Simulation summary

We ran CHGNet 0.3.0 (machine-learned potential) on rhombohedral AuCa2Co3 (space group R-3m, rhombohedral) and found that its cell volume (hexagonal axes, 18 atoms) is 309.1 Å³. We ran PET-MAD-S 1.6 (machine-learned potential) on cubic Ag2SnZn (space group Fm-3m, cubic) and found that its cell volume is 300.5 Å³, its number of formula units Z is 4 and its volume per atom is 18.78 Å³. We ran r2SCAN+rVV10 on tetragonal scheelite BiO4V and found that its cell volume (24 atoms) is 301.7 Å³. We ran r2SCAN+rVV10 on orthorhombic AgLuSe2 (space group P2_12_12_1, orthorhombic) and found that its cell volume is 377.1 Å³, its number of formula units Z is 4 and its volume per atom is 23.57 Å³. We ran r2SCAN+rVV10 on C2N2Te (space group Cmce) and found that its cell volume is 858.7 Å³ and its number of formula units Z is 8. When tetragonal CrMg4Pd15 (space group P4/mmm, tetragonal) is calculated with r²SCAN, the cell volume (Z = 1) is 302.2 Å³. We ran AM05 on tetragonal Co2Ni5Pt (space group P4/mmm, tetragonal) and found that its cell volume (8 atoms) is 88.00 Å³. We ran rev-vdW-DF2 on cubic CuHfMgZn (space group F-43m, cubic) and found that its cell volume (Z = 4) is 266.9 Å³ and its volume per atom is 16.68 Å³. When cubic Au7Ir (space group Fm-3m, cubic) is calculated with OFR2, the cell volume is 534.6 Å³, the number of atoms in the cell is 32 and the volume per atom is 16.71 Å³. When tetragonal CuF2Hf (space group P4/mmm, tetragonal) is calculated with r²SCAN, the cell volume (16 atoms) is 240.3 Å³. When cubic F6GaLiNa2 (space group Fm-3m, cubic) is calculated with r²SCAN, the cell volume is 447.7 Å³, the number of atoms in the cell is 40 and the volume per atom is 11.19 Å³. When triclinic Rb2CuCr4O14·2H2O (space group P-1, triclinic) is calculated with r²SCAN, the cell volume is 379.9 Å³ and the number of atoms in the cell is 27. We ran r²SCAN on trigonal HfMoTi (space group P3m1, trigonal) and found that its cell volume is 53.58 Å³ and its number of formula units Z is 1. We ran r2SCAN+rVV10 on trigonal MoNb2S2Se4 (space group P3m1, trigonal) and found that its cell volume (Z = 1) is 192.9 Å³. When K4Zn3InF12 (space group Im-3m) is calculated with r²SCAN, the cell volume is 577.6 Å³, the number of atoms in the cell is 40 and the volume per atom is 14.44 Å³. When Ta3Hf2W3 (space group Immm) is calculated with r²SCAN, the cell volume is 287.2 Å³ and the number of formula units Z is 2. We ran r2SCANh on monoclinic AlNbO4 (space group C2/m, monoclinic) and found that its cell volume is 279.8 Å³ and its number of formula units Z is 4. We ran r2SCAN+rVV10 on orthorhombic PdY (space group Cmcm, orthorhombic) and found that its cell volume (Z = 4) is 176.1 Å³ and its volume per atom is 22.01 Å³. We ran PBEsol on hexagonal C2SeSnV4 (space group P-6m2, hexagonal) and found that its cell volume is 99.85 Å³ and its number of atoms in the cell is 8. When rhombohedral Hf4Se8Sr (space group R-3m, rhombohedral) is calculated with r2SCAN+rVV10, the cell volume (hexagonal axes) is 1059 Å³, the number of atoms in the cell is 39 and the volume per atom is 27.16 Å³. We ran optPBE-vdW on monoclinic Ag2CdGeSe2Te2 (space group C2, monoclinic) and found that its cell volume (16 atoms) is 487.4 Å³ and its volume per atom is 30.46 Å³. When GaAlO3 (space group Cm) is calculated with SevenNet-0+D3(BJ) (machine-learned potential), the cell volume is 201.4 Å³ and the number of atoms in the cell is 20. When tetragonal Cu3O4V (space group I-42m, tetragonal) is calculated with r2SCAN+U+rVV10, the cell volume is 185.4 Å³, the number of atoms in the cell is 16 and the volume per atom is 11.59 Å³. We ran r²SCAN on monoclinic N3NbTiW (space group Pm, monoclinic) and found that its cell volume (Z = 2) is 122.6 Å³. When cubic F6RbRh2 (space group Fd-3m, cubic) is calculated with PBEsol, the cell volume is 1140 Å³ and the number of atoms in the cell is 72. We ran LDA on hexagonal Co2Ge and found that its cell volume is 65.50 Å³ and its number of atoms in the cell is 6. We ran PBEsol+D3(BJ) on monoclinic AsPSb2Si2Zn2 (space group C2, monoclinic) and found that its cell volume (16 atoms) is 369.3 Å³ and its volume per atom is 23.08 Å³. When tetragonal MoSbTa (space group P4/nmm, tetragonal) is calculated with r²SCAN, the cell volume is 121.4 Å³ and the number of atoms in the cell is 6. We ran HSE06 on trigonal AgBiP2S6 (space group P312, trigonal) and found that its cell volume (Z = 1) is 271.9 Å³. When rhombohedral NiSi9 (space group R-3m, rhombohedral) is calculated with r²SCAN, the cell volume (hexagonal axes) is 1103 Å³ and the number of formula units Z is 6. When tetragonal CdSb2 (space group I4_122, tetragonal) is calculated with PET-MAD-S 1.6 (machine-learned potential), the cell volume (12 atoms) is 385.6 Å³. We ran r²SCAN on monoclinic Se8Sn2TiW (space group C2/m, monoclinic) and found that its cell volume (24 atoms) is 616.9 Å³.